Simulation summary

Formula & Space group & Functional & Formation enthalpy [eV atom⁻¹] \\
\hline
Hg2SiTe4 & I-42m & r²SCAN+rVV10 & -0.1 \\